First-principles data

At the DFT-r2SCAN level, Cu2CdSiTe4 in Fmm2 shows a cell volume (Z = 4) of 896.4 Å³.

According to DFT-r2SCAN, Ruddlesden-Popper MoSr2O4 has a cell volume of 198.4 Å³ and a number of atoms in the cell of 14.